Simulation summary

BaScAgS2Se [Cmcm]; HSE06; cell volume 575.6 Å³; number of formula units Z 4
zirconium titanium chloride (ZrTiCl) [P-3m1, trigonal]; vdW-DF-cx; cell volume (Z = 2) 119.1 Å³